[PBE+D3(BJ)] trigonal Al4Se3S [P3m1, #156]: unit-cell volume (8 atoms) = 190.0 Å³
[PET-OMAD-S (machine-learned potential)] rhombohedral Cd5S4Se [R3m, #160]: unit-cell volume (hexagonal axes) = 761.7 Å³, number of formula units Z = 3, volume per atom = 25.39 Å³